NbWSe₂Te₂ (P3m1) by PBEsol+DMFT => maximum long-time d-shell magnetic moment in the paramagnetic phase 0.298 Bohr magnetons, max. d-shell μ_inst 1.737 Bohr magnetons, quasiparticle mass renormalisation 1.171